First-principles data

crystal & space group & functional & result \\
\hline
AgCu3MnTeO6 & C2 & r2SCAN+U & volume of the unit cell (24 atoms) 326.4 Å³; volume per atom 13.60 Å³ \\
orthorhombic In$_{3}$AlAs$_{4}$ & #25 & GGA-PBE & volume of the unit cell 222.3 Å³; number of atoms in the cell 8 \\
orthorhombic SrNi$_{2}$P$_{4}$ & #70 & r²SCAN & volume of the unit cell 933.5 Å³; number of atoms in the cell 56 \\
monoclinic Ag$_{4}$Hg$_{2}$Sn$_{2}$Se$_{7}$S & #6 & SevenNet-0 (machine-learned potential) & volume of the unit cell 459.6 Å³; number of formula units Z 1; volume per atom 28.73 Å³ \\